We ran r²SCAN + spin-orbit coupling on electron transport in tetragonal Ag2 Cu2 S4 Ti1 (I-42m) and found that its highest power factor normalised by the relaxation time at 300 K is 13 ×10¹⁰ W/(m K² s), its highest power factor normalised by the relaxation time at 600 K is 27 ×10¹⁰ W/(m K² s) and its highest power factor normalised by the relaxation time at 900 K is 32 ×10¹⁰ W/(m K² s).